Calculated properties

Ni2Y2CGe2 (space group No. 12), at 8 gigapascals / r2SCAN / distance from Ge to its farthest first-shell neighbor 2.388 Å / ΔV/V -5.846 %
MgGeO3 (space group No. 11), [010] axis strained uniaxially by -1.5% / HSE06+D3 / distance from Ge to its farthest first-shell neighbor 1.767 Å / average strain perpendicular to the loading direction 0.229 %